* Ag2Zr(SeO3)2F2 (Cmce), Zr antisite on the Ag site (Zr_Ag), 8d site (0.22, 0, 0): r2SCAN with HSE06 band edges (remark: further charges may be stable) zero-phonon energy for electron capture at a centre of charge +2 2.32 eV, relaxation energy E_rel (electron capture, initial charge +2) 1.12 eV, mean phonon energy of the q → q − 1 electron-capture transition with q = +2 58 meV, classical electron capture barrier ΔEb (initial charge +2) 0.32 eV, emission maximum assuming radiative electron capture by a center of charge +2 1.19 eV, free-to-bound emission linewidth at 300 K (electron capture in charge state +2) 0.67 eV
* ordered AgAlTe0.5Se1.5 (C2), Se vacancy defect (Vac_Se), on the 4c site with fractional coordinates (0.25, 0.27, 0.71): r2SCAN+rVV10 with HSE06 band edges zero-phonon transition energy for hole capture by the q = -1 defect 1.80 eV, Franck–Condon shift for hole capture at charge -1 0.24 eV, mean phonon energy ħω for hole capture at q = -1 23 meV, lower bound on the HR factor for hole capture at charge -1 10.5, classical barrier for nonradiative hole capture in charge state -1 2.49 eV, vertical emission energy for radiative hole capture by the -1 state 1.56 eV